Q: What does r2SCAN+rVV10 give for Ba$_{2}$P in P$\bar{3}$m1, #164?
A: The theoretical density is 3.37 g/cm³, the E$_{hull}$ (compound itself excluded from the hull) is 38 meV/atom, the atomization energy per atom is 3.69 eV atom⁻¹ and the DOS(E$_{F}$) is 0.47 per eV per atom.

Q: What does r2SCAN+U give for Fe$_{2}$Rb$_{7}$F$_{11}$ in C2/c, #15?
A: The theoretical density is 4.03 g/cm³ and the E$_{hull}$ (compound itself excluded from the hull) is 15 meV/atom.

Q: What does HSE06 give for U$_{3}$N$_{4}$S in R$\bar{3}$m, #166?
A: The theoretical density is 11.06 g/cm³.

Task: estimate the r2SCAN+U result for MoLiO$_{2}$ in Pmmn, #59.
Answer: theoretical density 5.47 g/cm³ and E$_{hull}$ (compound itself excluded from the hull) 30 meV/atom

Q: What does r2SCAN give for Gd4Ag15In5 in P3m1?
A: The theoretical density is 9.50 g/cm³, the E$_{hull}$ (compound itself excluded from the hull) is 48 meV/atom, the atomization energy per atom is 3.18 eV atom⁻¹ and the DOS(E$_{F}$) is 0.33 per eV per atom.

Task: estimate the r2SCAN result for PtIr$_{3}$B$_{4}$ in P6$_{3}$/mmc, #194.
Answer: theoretical density 16.00 g/cm³, E$_{hull}$ (compound itself excluded from the hull) 120 meV/atom, atomization energy per atom 6.61 eV atom⁻¹ and DOS(E$_{F}$) 0.36 per eV per atom

Q: What does r2SCAN+U give for Sr2FeO2(BO3) in Ima2?
A: The theoretical density is 4.93 g/cm³ and the E$_{hull}$ (compound itself excluded from the hull) is 42 meV/atom.

Q: What does r2SCAN give for Pd$_{2}$BaP$_{2}$ in I4/mmm, #139?
A: The theoretical density is 7.21 g/cm³, the E$_{hull}$ (compound itself excluded from the hull) is 81 meV/atom, the atomization energy per atom is 4.22 eV atom⁻¹ and the DOS(E$_{F}$) is 0.38 per eV per atom.